Calculated properties

We ran r2SCAN+U on Ba2NiO4 [I4/mmm, no. 139] and found that its spin polarization P at the Fermi energy is 100 %.
We ran DFT (r2SCAN) on La3Rh2Pt7 [R-3m] and found that its interband part of Im ε(ω) at a photon energy of 0.5 eV is 86, its interband part of Im ε(ω) at a photon energy of 0.75 eV is 42, its interband part of Im ε(ω) at a photon energy of 1 eV is 35, its interband part of Im ε(ω) at a photon energy of 1.25 eV is 38, its interband part of Im ε(ω) at a photon energy of 1.5 eV is 44 and its interband part of Im ε(ω) at a photon energy of 2 eV is 26.
We ran ensemble Monte Carlo (on r2SCAN's valleys corrected by HSE06) on AgHgCdInS4 [I-4] (bands: hse06, direction: fastest, kelvin: 300, field: 100, length: 50) and found that its electron vd,max is 1.96 10⁷ cm/s, its field strength at which the electron drift velocity rises to 90% of its maximum is 29 kV/cm, its electric field at peak electron drift velocity is 39 kV/cm, its electron velocity roll-off from the peak field Ep to 2E_p is 30 %, its electron drift velocity vd at E = 100 kV/cm is 1.17 10⁷ cm/s and its average electron energy at 100 kV/cm is 1.075 eV.
When positive charge carriers (holes) in RhAsS4 [C2/m, no. 12] is calculated with r2SCAN + SOC (remark: The undoped crystal's own electrons and holes change the coefficient by 10 μV/K or more up to 10¹⁹ per cm³ at 900 K, and the second set's often at heavier doping and lower temperature too. Those values hang on the gap, and on giving electrons and holes the same relaxation time. r2SCAN usually makes a gap too narrow. HSE06 gives these bands a gap of 1.41 eV), the Seebeck coefficient at 600 K and a carrier concentration of 1e+18 cm⁻³ is 784 μV/K, the Seebeck coefficient at 600 K and a carrier concentration of 1e+19 cm⁻³ is 591 μV/K, the Seebeck coefficient at 600 K and a carrier concentration of 1e+20 cm⁻³ is 393 μV/K and the Seebeck coefficient at 600 K and a carrier concentration of 1e+21 cm⁻³ is 198 μV/K.
When a pair made of substitutional germanium on the aluminum site and substitutional germanium on the aluminum site in wurtzite aluminum nitride is calculated with hybrid DFT (HSE06) (remark: the host may rearrange around Ge_Al–Ge_Al(-2); shallow levels aren't counted), the most negative stable charge state is -2 e.
When Bi4P2Se3S [Cm, no. 8] is calculated with PET-OMAD-S (machine-learned potential), the incompressibility is 38 GPa.
We ran r2SCAN+U on Sr3FeRuO7 [I4mm, no. 107] and found that its fractional change in magnetic moment per fractional change in volume is 0.42 and its bulk modulus is 118 GPa.
We ran r2SCAN+rVV10 on Th6As2P3S [C2/m, no. 12] and found that its CIE L* is 53, its colour parameter a* is 17, its colour coordinate b* is -4 and its chroma in the CIE L*a*b* colour space is 17.
When AcAlF6 [R-3m] is calculated with r2SCAN shifted to the HSE06 gap, the refractive index at 589 nm (E ⊥ c) is 1.53 and the nc(589 nm) is 1.55.
When Sc3InN4 [Pm-3m] (-3% uniaxial strain along [111]) is calculated with WC, the calculated Eg^dir is 0.469 eV.
When PbHg4S4Se [R3m, no. 160] is calculated with PBEsol+D3(BJ), the calculated Eg^dir is 0.262 eV.
We ran r2SCAN+rVV10 on Ba3Si6O12N2 [P-3] and found that its mass density is 4.25 g/cm³, its E_compound − E_competing phases is -21 meV atom⁻¹ and its E_coh is 6.44 eV/atom.
When FeAlSb6 [C2/m] is calculated with r2SCAN+rVV10, the total magnetic moment per atom is 0.0 μ_B/atom.
When CsRbZn2P2 [P-3m1, no. 164] is calculated with GW (G0W0@r2SCAN), the calculated Eg^dir is 1.554 eV.
When Pt3Cu2Au [P-3m1, no. 164] is calculated with DFT (r2SCAN) (remark: metallic, and in good metals electrons carry most of the heat), the bulk/shear modulus ratio is 3.49, the speed of longitudinal sound waves is 4.13 km s⁻¹, the transverse sound velocity is 1.88 km s⁻¹, the average speed of sound is 2.12 km s⁻¹, the characteristic Debye temperature Θ is 258 K and the κ_min is 0.74 W/mK.
We ran DFT (r2SCAN) on Ca2Ir3AgGe4 [P-4m2, no. 115] and found that its calculated energy gap is 0.0 eV.